{"formula": "Sc5IrPt2", "sg": "Pbam, No. 55", "xc": "DFT-r2SCAN", "average volume per atom [Å^3/atom]": 19}